[r²SCAN] MgCuZn (space group Imma): unit cell volume = 178.2 Å³, number of formula units Z = 4
[r²SCAN] Rb2InSbTe4 (space group P2/m): unit cell volume = 295.1 Å³, number of atoms in the cell = 8
[GGA-PBE] BiCd4O(BO3)3 (space group Cm): unit cell volume = 457.2 Å³, number of formula units Z = 2
[r²SCAN] HfPd (space group Pm-3m): unit cell volume = 36.24 Å³, number of formula units Z = 1
[r²SCAN+rVV10] C4H6AgN3 (space group I-42d): unit cell volume = 1083 Å³, number of atoms in the cell = 112
[SevenNet-l3i5 (machine-learned potential)] Y2Si (space group Cmcm): unit cell volume = 310.5 Å³, number of atoms in the cell = 12, volume per atom = 25.88 Å³
[r²SCAN+U] MgCrF6 (space group R-3): unit cell volume (hexagonal axes) = 288.0 Å³, number of atoms in the cell = 24
[GGA-PBEsol] TaCoP (space group Pnma): unit cell volume = 148.4 Å³, number of formula units Z = 4
[r²SCAN] PbPo(BO3)2 (space group R-3): unit cell volume (hexagonal axes, 30 atoms) = 401.4 Å³
[r²SCAN+D3(BJ)] SiGe3C4 (space group P-43m): unit cell volume (8 atoms) = 91.64 Å³
[r²SCAN+rVV10] KCu2(SO4)2(OH)·H2O (space group Cm): unit cell volume = 372.6 Å³, number of formula units Z = 2, volume per atom = 10.35 Å³
[SevenNet-l3i5 (machine-learned potential)] ordered NiGe0.25Si0.75 (space group P21): unit cell volume = 190.0 Å³, number of atoms in the cell = 16
[PBE+D3] Cu3PSb (space group P-6m2): unit cell volume (Z = 1) = 94.41 Å³
[r²SCAN] Zr4Ir2In5 (space group P2/m): unit cell volume = 234.5 Å³, number of atoms in the cell = 11
[MACE-MPA-0 (machine-learned potential)] Ba3Cu2O6 (space group I4/mmm): unit cell volume (Z = 2) = 348.5 Å³
[LDA] CaSeS (space group Cmcm): unit cell volume = 272.7 Å³, number of formula units Z = 4
[PET-MAD-S 1.6 (machine-learned potential)] Ag5CuSb2 (space group Pmm2): unit cell volume = 149.7 Å³, number of formula units Z = 1, volume per atom = 18.71 Å³
[HSE] In3NiAl3Ge2 (space group P-62m): unit cell volume (Z = 1) = 168.7 Å³
[MACE-MPA-0 (machine-learned potential)] GeBiSbSe4 (space group I-4m2): unit cell volume = 381.0 Å³, number of atoms in the cell = 14
[r²SCAN] MgTi2O2(AsO4)2 (space group P21/c): unit cell volume = 375.6 Å³, number of atoms in the cell = 30
[r²SCAN+SOC] CdGeBi2 (space group I-42d): unit cell volume = 564.8 Å³, number of atoms in the cell = 16
[r²SCAN] TaSbAs (space group P4/nmm): unit cell volume = 119.2 Å³, number of atoms in the cell = 6
[r²SCAN] SrW2O6 (space group P-31m): unit cell volume (9 atoms) = 128.9 Å³, volume per atom = 14.32 Å³
[r²SCAN] Co2FeGe (space group Cmcm): unit cell volume (16 atoms) = 187.0 Å³
[GGA-PBEsol] Sc2SnGeO7 (space group Cm): unit cell volume = 292.2 Å³, number of atoms in the cell = 22
[LDA] Cs2Rb2HFBr2 (space group P2/m): unit cell volume (8 atoms) = 255.7 Å³, volume per atom = 31.96 Å³
[r²SCAN+D4] LiGeSeS (space group P-1): unit cell volume (24 atoms) = 533.5 Å³
[rev-vdW-DF2] L10 AuCu: unit cell volume (Z = 1) = 29.53 Å³, volume per atom = 14.77 Å³
[r²SCAN] Gd2Zn2O5 (space group I-42d): unit cell volume (Z = 16) = 2006 Å³
[GGA-PBEsol] Sr4Au4As3P (space group Imm2): unit cell volume (24 atoms) = 597.3 Å³
[LDA] In5P3As2 (space group R3m): unit cell volume (hexagonal axes) = 772.3 Å³, number of formula units Z = 3
[SevenNet-l3i5+D3(BJ) (machine-learned potential)] PdCdO3 (space group Cc): unit cell volume (Z = 4) = 271.7 Å³, volume per atom = 13.59 Å³